KH4F5 in C2221, #20 by r²SCAN+rVV10 -> ρ 1.85 g/cm³, signed distance to the hull of all other phases (positive above) 29 meV per atom, cohesive energy of the solid 3.47 eV atom⁻¹; vs measured: KH4F5 (scheelite type, I41/a): density 1.7 g/cm³ (single crystal, X-ray density, single-crystal X-ray diffraction)